First-principles data

compound & space group & functional & result \\
\hline
rhombohedral MgAlC & R3̄m & r²SCAN+rVV10 & C11 253 GPa; C12 81.1 GPa; C13 23.1 GPa; C33 181 GPa; C44 22.2 GPa; C14 22.0 GPa \\
rhombohedral AuSiP & R3m & r²SCAN & C11 135 GPa; C12 28.7 GPa; C13 44.3 GPa; C33 369 GPa; C44 19.0 GPa; C14 3.1 GPa \\
orthorhombic PdCr₂O₆ & Pnnm & r²SCAN+U & C44 107 GPa; C55 67.5 GPa; C66 106 GPa \\
triclinic YPSe₂S₂ & P1̄ & r²SCAN+rVV10 & C24 -0.6 GPa; C25 0.3 GPa; C26 1.9 GPa; C34 4.3 GPa; C35 -0.6 GPa; C36 -0.4 GPa \\
C16H22O14P4Pr2 & P-1 & r²SCAN+rVV10 & C44 23.5 GPa; C55 11.6 GPa; C66 18.0 GPa; C14 4.7 GPa; C15 -3.8 GPa; C16 -1.2 GPa \\
orthorhombic La₃As₂P & Immm & r²SCAN+rVV10 & C11 131 GPa; C12 25.9 GPa; C13 63.7 GPa; C22 170 GPa; C23 25.9 GPa; C33 132 GPa \\
orthorhombic RuIr₃Cu₂B₃ & Amm2 & r²SCAN & C11 514 GPa; C12 165 GPa; C13 188 GPa; C22 485 GPa; C23 189 GPa; C33 325 GPa \\
triclinic BaZnP₂O₇ & P1̄ & r²SCAN & C11 169 GPa; C12 37.2 GPa; C13 45.7 GPa; C22 70.4 GPa; C23 29.4 GPa; C33 142 GPa \\
monoclinic Cu₂ZnGeTeS₃ & Cm & r²SCAN & C46 -0.9 GPa \\
Sc2CuSi & P21/m & r²SCAN & C46 -1.4 GPa \\
triclinic C₁₀H₄N₂S₆ & P1̄ & r²SCAN+rVV10 & C44 9.9 GPa; C55 15.0 GPa; C66 4.4 GPa; C14 -0.5 GPa; C15 2.1 GPa; C16 -1.5 GPa \\
orthorhombic HfZrRh₂ & Cmcm & r²SCAN & C11 242 GPa; C12 128 GPa; C13 166 GPa; C22 254 GPa; C23 150 GPa; C33 253 GPa \\
monoclinic Y₃Ni₁₉B₁₀ & C2/m & r²SCAN & C11 328 GPa; C12 151 GPa; C13 183 GPa; C22 358 GPa; C23 126 GPa; C33 353 GPa \\
monoclinic LaMoO₅ & P2₁/c & r²SCAN & C11 81.6 GPa; C12 58.1 GPa; C13 34.7 GPa; C22 101 GPa; C23 19.6 GPa; C33 86.4 GPa \\
monoclinic Pd₃Cu₇ & C2/m & r²SCAN & C46 11.7 GPa \\
GaMoO3 & C2/c & r²SCAN+U & C11 231 GPa; C12 179 GPa; C13 101 GPa; C22 219 GPa; C23 93.6 GPa; C33 196 GPa \\
tetragonal YNiRhGe₂ & P4/nmm & r²SCAN & C11 239 GPa; C12 88.3 GPa; C13 106 GPa; C33 223 GPa; C44 76.0 GPa; C66 73.6 GPa \\
orthorhombic C₂H₄N₃O₄PZn & Pca2₁ & r²SCAN+rVV10 & C11 51.2 GPa; C12 24.5 GPa; C13 28.2 GPa; C22 86.7 GPa; C23 24.9 GPa; C33 36.8 GPa \\
LaAsSe & P21/m & r²SCAN+rVV10 & C46 -0.2 GPa \\
tetragonal La₁₂ScMg₃ & P4/mmm & r²SCAN & C11 47.8 GPa; C12 17.5 GPa; C13 17.7 GPa; C33 47.5 GPa; C44 23.6 GPa; C66 24.8 GPa \\
BaCo(PO4)F & P212121 & r²SCAN+U & C11 97.2 GPa; C12 60.0 GPa; C13 55.5 GPa; C22 139 GPa; C23 56.8 GPa; C33 120 GPa \\
SrBe2(PO4)2 & P21/c & r²SCAN & C44 58.6 GPa; C55 50.4 GPa; C66 60.9 GPa; C15 -3.8 GPa; C25 -3.4 GPa; C35 6.6 GPa \\
orthorhombic Tl₂SeO₄ & P2₁2₁2₁ & r²SCAN & C11 37.9 GPa; C12 16.7 GPa; C13 21.9 GPa; C22 38.3 GPa; C23 18.9 GPa; C33 36.4 GPa \\
ZrTa2Te6 & C2/m & r²SCAN+rVV10 & C44 27.3 GPa; C55 18.8 GPa; C66 23.3 GPa; C15 2.6 GPa; C25 6.1 GPa; C35 15.2 GPa \\
tetragonal Pd₆InGa & P4/mmm & r²SCAN & C11 185 GPa; C12 158 GPa; C13 159 GPa; C33 186 GPa; C44 69.8 GPa; C66 67.8 GPa \\
CuAl2CrTi2S8 & Cm & r²SCAN & C46 8.9 GPa \\
monoclinic CsGaS₃ & P2₁/c & r²SCAN+rVV10 & C11 23.1 GPa; C12 11.4 GPa; C13 9.7 GPa; C22 30.9 GPa; C23 7.6 GPa; C33 38.2 GPa \\
monoclinic Ba₂B₆O₉(OH)₄ & P2₁ & r²SCAN & C44 36.1 GPa; C55 30.1 GPa; C66 54.4 GPa; C15 -1.9 GPa; C25 5.9 GPa; C35 7.0 GPa \\
monoclinic Pd₈Pt₂Te & C2/m & r²SCAN & C44 67.1 GPa; C55 26.1 GPa; C66 53.3 GPa; C15 -17.7 GPa; C25 -7.6 GPa; C35 18.0 GPa \\
Li8NbO6 & P-1 & r²SCAN & C44 90.4 GPa; C55 65.6 GPa; C66 65.3 GPa; C14 -5.5 GPa; C15 14.3 GPa; C16 0.2 GPa \\
tetragonal CaIr₂GaGe & P4/nmm & r²SCAN & C11 209 GPa; C12 95.5 GPa; C13 124 GPa; C33 212 GPa; C44 42.7 GPa; C66 64.1 GPa \\
tetragonal HfNb₂ & I4/mmm & r²SCAN & C11 223 GPa; C12 88.1 GPa; C13 106 GPa; C33 219 GPa; C44 8.8 GPa; C66 44.0 GPa \\